RbCoF6 (R-3m), on the lattice of RbIrF6 by SCAN+rVV10 -> electronic DOS in a window of about ±0.2 eV centered on the Fermi energy 0.903 states/eV per atom, spin polarisation near the Fermi level -100 %, maximum spin magnetic moment on a single atom 1.274 Bohr magnetons
Pd4Sc5Si6 (No. 71) by r²SCAN -> one-dimensional r.m.s. amplitude of vibration of scandium atoms at 0 K 0.045 Å, one-dimensional r.m.s. amplitude of vibration of palladium atoms at 0 K 0.036 Å, one-dimensional r.m.s. amplitude of vibration of silicon atoms at 0 K 0.047 Å
NbV2W (No. 123) by r²SCAN -> Nb-4d N(E_F) per eV per Nb atom 0.85, V-3d N(E_F) per eV per V atom 1.21, W-5d N(E_F) per eV per W atom 0.70
O8Ra6Th (No. 225) by r²SCAN -> distance to the convex hull 25 meV per atom, E_coh 5.34 eV atom⁻¹, ρ 7.91 g cm⁻³, heat of formation with spin-orbit effects included -2.851 eV atom⁻¹
AuNi2Sn4 (No. 166) by r²SCAN -> spectral extent of optical hyperbolicity 0.00 eV, mean imaginary dielectric constant ε₂ due to interband transitions at wavelengths of 800 to 2500 nm 33
ScTaTiFe3 (I4/mmm) by HSE06 -> electronic DOS in a window of about ±0.4 eV centered on the Fermi energy 0.122 states/eV per atom, mixing energy relative to ScTi2Fe3 and ScTa2Fe3 in the P4/mmm structure 28.34 meV per atom
La3NpO7 (No. 2) by r2SCAN+U -> distance to the convex hull 0.0 meV per atom, ρ 7.12 g cm⁻³
Au7Ca2 (No. 63) by r²SCAN -> Re(ε) at 633 nm -12, imaginary part of the relative permittivity at 633 nm 14
Ga3YZn (No. 107) by r²SCAN -> average volume per atom 18 Å³/atom
AgClO4Pb4 (No. 85) by r2SCAN+rVV10 -> bulk-to-shear modulus ratio 1.61, longitudinal elastic wave velocity (v_l) 2.32 km s⁻¹, transverse wave speed c_T 1.35 km s⁻¹, v_m 1.50 km s⁻¹, Debye temperature θ_D 162 K, minimum lattice thermal conductivity 0.37 W m-1 K-1
CoHfRhSc (No. 216) by r²SCAN -> interband imaginary permittivity ε″ at 3 eV 12, interband imaginary permittivity ε″ at 5 eV 14
O3Sr2Y (No. 71) by r²SCAN -> magnetic moment per atom 0.0 μB per atom